Q: What does r2SCAN meta-GGA give for SnPt3Sb5 [P2/m, No. 10]?
A: The average partial charge on platinum by Bader partitioning is -0.96 e, the average partial charge on tin by Bader partitioning is 0.70 e and the average partial charge on antimony by Bader partitioning is 0.44 e.